DFT results

| Formula | Space group | Theory | Unit cell volume [Å³] | Number of atoms in the cell |
|---|---|---|---|---|
| GdPd2Ga2Si | Cmmm | SOGGA | 198.7 | 12 |